{"formula": "m-hafnia", "case": "C_O-F_i associate", "xc": "DFT (r2SCAN)", "remark": "the host may rearrange around C_O–F_i(-1); C_O–F_i can rearrange into a lower defect; F_i can rearrange into a lower defect", "Eb for (C_O–F_i)^- formed from C_O^0 + F_i^- (energy released on pairing) [eV]": 1.34}
{"formula": "β-gallium(III) oxide", "case": "C_O-Mg_Ga associate", "xc": "hybrid DFT (HSE06)", "remark": "C_O–Mg_Ga(+5) has rearranged away from the named sites; C_O–Mg_Ga(+5) may not be converged; the host may rearrange around C_O–Mg_Ga(+5); C_O(+5) may not be converged", "Eb for Fermi level at the host's own trapped hole's level (energy released on pairing) [eV]": 3.80}